{"formula": "Sn₄Cu₄Pr₃", "sg": "Immm, no. 71", "xc": "DFT (r2SCAN)", "volume [Å³ per atom]": 22}
{"formula": "Pb₄Pt₄PdNi₃", "sg": "I4mm, no. 107", "case": "biaxial ε∥ = -1.5%, (100) plane", "xc": "PET-OMat-S (machine-learned potential)", "volume [Å³ per atom]": 18}
{"formula": "Pt2Ni2Ru3Rh", "sg": "I4mm", "xc": "DFT (PBEsol)", "volume [Å³ per atom]": 13}
{"formula": "Ni₁₅CoFe₄", "sg": "P4/mmm, no. 123", "case": "external pressure of 3 GPa", "xc": "EAM (force field)", "volume [Å³ per atom]": 11}
{"formula": "Au₄AgMg₂Ca", "sg": "R3̄m, no. 166", "xc": "DFT (r2SCAN)", "volume [Å³ per atom]": 20}
{"formula": "AlGa₈Ag₂", "sg": "C2/m, no. 12", "xc": "DFT (r2SCAN)", "volume [Å³ per atom]": 19}
{"formula": "Ag₅Cu", "sg": "Cmmm, no. 65", "case": "biaxial ε∥ = -1.5%, (001) plane", "xc": "SevenNet-l3i5 (machine-learned potential)", "volume [Å³ per atom]": 17}
{"formula": "Y₂HoO₄I", "sg": "P4/mmm, no. 123", "xc": "MACE-MPA-0 (machine-learned potential)", "volume [Å³ per atom]": 18}